- tetragonal CuHg$_{2}$GaTe$_{4}$ [I$\bar{4}$]: DFT (PBEsol) cell volume 485.4 Å³, number of formula units Z 2, volume per atom 30.34 Å³
- La4AsPCl4 [C2/m]: r²SCAN+D3(BJ) volume of the unit cell 579.8 Å³, number of atoms in the cell 20, volume per atom 28.99 Å³
- cubic CrRh$_{3}$ [Pm$\bar{3}$m]: DFT (r2SCAN) cell volume (4 atoms) 54.20 Å³
- Li5TlSe3 [Cm]: HSEsol volume of the conventional unit cell 366.8 Å³, number of formula units Z 2, volume per atom 20.38 Å³